First-principles data

Compound; Space group; Method; Lowest zone-center optical phonon frequency (negative if imaginary) [cm^-1]
tetragonal Ir-Pt compound IrPt8; I4/mmm; SevenNet-0 (machine-learned potential); 44.18